Computed values

1. Zr3Ti2Al3 (space group P63/mcm): DFT (r2SCAN) density 4.86 g/cm³, cohesive energy 5.06 eV/atom, states at Fermi level 0.971 per eV per atom
2. hafnium cadmium tin boride Hf5Cd2Sn3B6 (space group P3m1, no. 156): DFT (r2SCAN) density 10.29 g/cm³, energy above competing phases 32 meV/atom, cohesive energy 5.73 eV/atom, states at Fermi level 0.19 per eV per atom
3. CsICl2 (cesium dichloroiodide) (space group P4/mmm, no. 123): r²SCAN+rVV10 density 3.30 g/cm³, energy above competing phases 73 meV/atom, cohesive energy 2.53 eV/atom; vs observed: CsICl2 (R-3m): density = 3.86 g/cm³
4. Hf2OsIr (space group Fm-3m), no spin: DFT (r2SCAN) density 17.82 g/cm³, cohesive energy 7.81 eV/atom, states at Fermi level 0.89 per eV per atom
5. Cs2Al2O(AsO4)2 (space group P-1): DFT (r2SCAN) density 3.83 g/cm³, energy above competing phases -30 meV/atom, cohesive energy 4.91 eV/atom
6. CoMnF6 (space group P2/c): r²SCAN+U density 3.89 g/cm³, energy above competing phases 42 meV/atom
7. cesium iridium oxide Cs4IrO4 (space group C2/m, no. 12): DFT (r2SCAN) density 5.86 g/cm³, cohesive energy 3.70 eV/atom
8. KMgH3 (space group Pm-3m): DFT (r2SCAN) density 1.73 g/cm³, energy above competing phases -17 meV/atom, cohesive energy 2.27 eV/atom